Calculated properties

Au₃Pd₄Sc (#139) by DFT (r2SCAN) (remark: metallic, and in good metals electrons carry most of the heat) -> ratio of bulk to shear moduli (K/G) 3.40, speed of longitudinal sound waves 4.06 km/s, shear wave velocity 1.86 km/s, Debye-averaged speed of sound 2.10 km/s, Debye temperature 247 K, glass limit of κ_lat 0.67 W m-1 K-1
AlY₄S₃ (#65) by DFT (r2SCAN) (remark: metallic, and in good metals electrons carry most of the heat) -> ratio of bulk to shear moduli (K/G) 1.60, speed of longitudinal sound waves 5.75 km/s, shear wave velocity 3.36 km/s, Debye-averaged speed of sound 3.72 km/s, Debye temperature 392 K, glass limit of κ_lat 0.86 W m-1 K-1
Cu₂Bi₂O₂SeS (#99) by DFT (r2SCAN) -> ratio of bulk to shear moduli (K/G) 2.50, speed of longitudinal sound waves 3.98 km/s, shear wave velocity 2.03 km/s, Debye-averaged speed of sound 2.28 km/s, Debye temperature 265 K, glass limit of κ_lat 0.68 W m-1 K-1
Nd₂BC (#12) by r²SCAN+rVV10 (remark: metallic, and in good metals electrons carry most of the heat) -> ratio of bulk to shear moduli (K/G) 1.95, speed of longitudinal sound waves 3.82 km/s, shear wave velocity 2.11 km/s, Debye-averaged speed of sound 2.35 km/s, Debye temperature 251 K, glass limit of κ_lat 0.58 W m-1 K-1
Sc2Zr (C2/c) by DFT (r2SCAN) (remark: metallic, and in good metals electrons carry most of the heat) -> ratio of bulk to shear moduli (K/G) 1.79, speed of longitudinal sound waves 5.28 km/s, shear wave velocity 2.98 km/s, Debye-averaged speed of sound 3.32 km/s, Debye temperature 342 K, glass limit of κ_lat 0.75 W m-1 K-1
Ti2Co3Pt3 (Pmmm) by DFT (r2SCAN) (remark: metallic, and in good metals electrons carry most of the heat) -> ratio of bulk to shear moduli (K/G) 1.80, speed of longitudinal sound waves 5.30 km/s, shear wave velocity 2.99 km/s, Debye-averaged speed of sound 3.33 km/s, Debye temperature 417 K, glass limit of κ_lat 1.1 W m-1 K-1
MoGa₂ScO₆ (#15) by r²SCAN+U -> ratio of bulk to shear moduli (K/G) 2.57, speed of longitudinal sound waves 7.01 km/s, shear wave velocity 3.55 km/s, Debye-averaged speed of sound 3.98 km/s, Debye temperature 519 K, glass limit of κ_lat 1.5 W m-1 K-1
Mg₂GeO₄ (#74) by DFT (r2SCAN) -> ratio of bulk to shear moduli (K/G) 1.95, speed of longitudinal sound waves 8.04 km/s, shear wave velocity 4.43 km/s, Debye-averaged speed of sound 4.94 km/s, Debye temperature 675 K, glass limit of κ_lat 2.0 W m-1 K-1; vs experiment: Mg2GeO4 (olivine structure, Pnma): longitudinal speed of sound = 7.4 km/s (polycrystal, bulk density 3.97 g/cm3), transverse speed of sound = 4.22 km/s (polycrystal, bulk density 3.97 g/cm3)